DFT results

With r2SCAN, we obtain for Sc8BiSbTe6 in Fmm2 a unit cell volume (64 atoms) of 1669 Å³.

With MACE-MPA-0 (machine-learned potential), we obtain for tetragonal Al2InP2As in I-4m2, tetragonal a unit cell volume of 280.9 Å³ and a number of atoms in the cell of 12.

Calculations on monoclinic HfAg2GeO5 in C2/m, monoclinic with r2SCAN yield a unit cell volume of 507.6 Å³ and a number of formula units Z of 4.

Calculations on rhombohedral CsGeCl3 in R3m with PBE yield a unit cell volume (hexagonal axes, 15 atoms) of 509.7 Å³.